{"compound": "1T-TaSe2", "space_group": "P-3m1", "method": "optB86b-vdW", "net magnetic moment [μB per formula unit]": 0.00}